formula, space group, functional, remark, energy of mixing from BaC2 and SrC2 in the C2/c structure [meV/atom]
monoclinic ordered Ba0.25Sr0.75C2, "C2, #5", HSE06, doubtful: it includes the strain energy of another functional's geometry, 5.739